Simulation summary

Y2SnS (#160) by DFT-r2SCAN -> states at the Fermi level per eV per atom of its element (Y 4d) 0.78, states at the Fermi level per eV per atom of its element (Sn 5s) 0.018, states at the Fermi level per eV per atom of its element (Sn 5p) 0.38, states at the Fermi level per eV per atom of its element (S 3p) 0.046
BaMg4Ga (Pmma) by DFT-r2SCAN -> states at the Fermi level per eV per atom of its element (Ba 5d) 0.82, states at the Fermi level per eV per atom of its element (Ga 4s) 0.023, states at the Fermi level per eV per atom of its element (Ga 4p) 0.39
CuAgAu2 (#123) by DFT-r2SCAN -> states at the Fermi level per eV per atom of its element (Cu 3d) 0.097, states at the Fermi level per eV per atom of its element (Ag 4d) 0.039, states at the Fermi level per eV per atom of its element (Au 5d) 0.085
Fe5Ni2Pt (#139) by DFT-r2SCAN -> states at the Fermi level per eV per atom of its element (Fe 3d) 0.58, states at the Fermi level per eV per atom of its element (Ni 3d) 0.36, states at the Fermi level per eV per atom of its element (Pt 5d) 0.26